First-principles data

cubic TiW (Fd-3m), fixed VW cell
functional: PET-OMAD-S (machine-learned potential)
remark: without LO-TO splitting
maximum zone-center phonon frequency (no LO-TO splitting): 306 1/cm

rhombohedral SrNiAuCd (R3m), biaxial ε_∥ = +1.5%, (11-20) plane
functional: r²SCAN
remark: without LO-TO splitting
maximum zone-center phonon frequency (no LO-TO splitting): 194 1/cm

orthorhombic CsTmCdTe3 (Cmcm)
functional: r2SCAN+rVV10
remark: without LO-TO splitting
maximum zone-center phonon frequency (no LO-TO splitting): 172 1/cm

cubic MgScAgNi (F-43m), fixed MgScPdNi cell
functional: PBEsol
remark: without LO-TO splitting
maximum zone-center phonon frequency (no LO-TO splitting): 295 1/cm

L12 Pd3Au
functional: MACE-MPA-0 (machine-learned potential)
remark: without LO-TO splitting
maximum zone-center phonon frequency (no LO-TO splitting): 183 1/cm

rhombohedral GaBiTe2 (R-3m)
functional: PET-OMat-S (machine-learned potential)
remark: without LO-TO splitting
maximum zone-center phonon frequency (no LO-TO splitting): 112 1/cm

cubic Zr3AlC (Pm-3m)
functional: PBEsol
remark: without LO-TO splitting
maximum zone-center phonon frequency (no LO-TO splitting): 609 1/cm

rhombohedral Ge4SF6 (R3)
functional: SevenNet-l3i5+D3(BJ) (machine-learned potential)
remark: without LO-TO splitting
maximum zone-center phonon frequency (no LO-TO splitting): 460 1/cm

rhombohedral InAl7As5Bi3 (R3m), fixed InAl7As5Sb3 cell
functional: r²SCAN
remark: without LO-TO splitting
maximum zone-center phonon frequency (no LO-TO splitting): 386 1/cm

rhombohedral As2Te2Se (R-3m)
functional: r2SCAN+rVV10
remark: without LO-TO splitting
maximum zone-center phonon frequency (no LO-TO splitting): 224 1/cm

tetragonal MnAu5Sb (P4/mmm)
functional: PBEsol
remark: without LO-TO splitting
maximum zone-center phonon frequency (no LO-TO splitting): 167 1/cm

Cu4P (I4/m)
functional: HSE12
remark: without LO-TO splitting
maximum zone-center phonon frequency (no LO-TO splitting): 239 1/cm

monoclinic In2P2O7 (P21/c)
functional: r²SCAN
remark: without LO-TO splitting
maximum zone-center phonon frequency (no LO-TO splitting): 1229 1/cm

tetragonal Ga4AlSb5 (I-4m2)
functional: PET-OMAD-S (machine-learned potential)
remark: without LO-TO splitting
maximum zone-center phonon frequency (no LO-TO splitting): 327 1/cm

Rb2NaRhCl6 (P-3m1)
functional: r2SCAN+rVV10
remark: without LO-TO splitting
maximum zone-center phonon frequency (no LO-TO splitting): 319 1/cm

orthorhombic PbZn2Te3 (Imm2)
functional: PBEsol
remark: without LO-TO splitting
maximum zone-center phonon frequency (no LO-TO splitting): 180 1/cm